Rh7Nb3 in C2/m, No. 12; DFT (r2SCAN); cell volume (20 atoms) 295.6 Å³
TaCu3Se3S in R3m, No. 160; DFT (PBEsol); unit cell volume (hexagonal axes, 24 atoms) 515.5 Å³; volume per atom 21.48 Å³
TeSe in P4/mmm, No. 123; PBE+D4; unit cell volume (Z = 1) 53.80 Å³; volume per atom 26.90 Å³
Ti2Mo4Si5 in Ibam; DFT (r2SCAN); unit-cell volume 635.4 Å³; number of atoms in the cell 44; volume per atom 14.44 Å³
Sn2S3Se in P-3m1, No. 164; r2SCAN+D3(BJ); conventional cell volume 286.5 Å³; number of formula units Z 2
ScY2Si2 in Immm, No. 71; DFT (r2SCAN); cell volume (10 atoms) 224.7 Å³
AuPd3 in I4/mmm, No. 139; DFT (PBEsol); volume of the conventional unit cell 242.1 Å³; number of formula units Z 4
RhGe2 in Pnnm, No. 58; DFT (r2SCAN); cell volume (6 atoms) 101.4 Å³
MoV6S14 in P6_3/m, No. 176; r2SCAN+D4; unit cell volume 746.3 Å³; number of atoms in the cell 42
GaTa4Si in I422, No. 97; MACE-MPA-0 (machine-learned potential); conventional cell volume (12 atoms) 198.8 Å³
CdMgTe2 in Pm, No. 6; BLYP; unit cell volume (8 atoms) 314.3 Å³
Si3GeO8 in C2, No. 5; AM05; cell volume 367.3 Å³; number of atoms in the cell 24
Al2GaNiRh2Ti3 in Amm2, No. 38; hybrid DFT (HSE06); conventional cell volume 260.2 Å³; number of formula units Z 2; volume per atom 14.46 Å³
CdBa2S3 in Pnma, No. 62; MACE-MPA-0 (machine-learned potential); unit cell volume (24 atoms) 697.8 Å³; volume per atom 29.08 Å³
CrKSe2 in R3m, No. 160; DFT (r2SCAN); volume of the conventional unit cell (hexagonal axes) 283.2 Å³; number of atoms in the cell 12
NbGe3 in I4/mmm, No. 139; DFT (r2SCAN); volume of the conventional unit cell (Z = 4) 281.3 Å³
calcium zincate (CaZn2(OH)6·2H2O); DFT (r2SCAN); cell volume V 386.4 Å³; number of formula units Z 2
InZnBa2 in P4/mmm, No. 123; LAK; cell volume (Z = 1) 158.4 Å³
V2HgO6 in Ccce, No. 68; r2SCAN+rVV10; unit-cell volume 451.4 Å³; number of atoms in the cell 36; volume per atom 12.54 Å³
GaAuS2 in R-3m, No. 166; DFT (r2SCAN); cell volume V (hexagonal axes, 12 atoms) 241.6 Å³
Ag2SrTe2 in C2/c, No. 15; SevenNet-l3i5 (machine-learned potential); conventional cell volume (20 atoms) 630.4 Å³
ScFrO2 in I-42d, No. 122; AM05; cell volume 341.2 Å³; number of atoms in the cell 16; volume per atom 21.33 Å³
GeSiO4 in Cmmm, No. 65; MACE-MPA-0+D3(BJ) (machine-learned potential); cell volume V (12 atoms) 104.7 Å³; volume per atom 8.724 Å³
Ir4ScLu15Ba15O45 in P1, No. 1; DFT (r2SCAN); volume of the conventional unit cell 1230 Å³; number of atoms in the cell 80; volume per atom 15.38 Å³
ZnPdZr4 in P4/mmm, No. 123; DFT (r2SCAN); unit cell volume (Z = 1) 120.8 Å³
Zr2BBr2 in R-3m; r2SCAN+rVV10; volume of the conventional unit cell (hexagonal axes, 15 atoms) 315.6 Å³
GaIn2O4 in Fd-3m, No. 227; DFT (r2SCAN); volume of the unit cell (Z = 8) 726.3 Å³
NiTi2ScO6 in R3, No. 146; DFT (r2SCAN); unit cell volume (hexagonal axes) 317.5 Å³; number of atoms in the cell 30
CuPd6Ba2Sb in C2/m, No. 12; DFT (r2SCAN); cell volume (20 atoms) 449.6 Å³
TeSe2 in P4_32_12, No. 96; DFT (PBE); cell volume V 391.2 Å³; number of formula units Z 4
ZrPbO3 in P4mm, No. 99; rVV10; cell volume 75.25 Å³; number of formula units Z 1
TaWGe2Si2 in Amm2; PET-OMat-S (machine-learned potential); cell volume (Z = 2) 180.6 Å³